Calculated properties

Crystal; Symmetry; Method; Remark; Bulk modulus B_0 [GPa]; expt.
PbBi2S4; Pnma; AM05; it relaxed far from the starting structure; 31; bulk modulus 51 GPa (galenobismutite, single crystal, third-order Birch-Murnaghan fit to 20.9 GPa, X-ray diffraction under pressure)
BaZnMnSe3; Cmcm; r2SCAN+rVV10; -; 47; -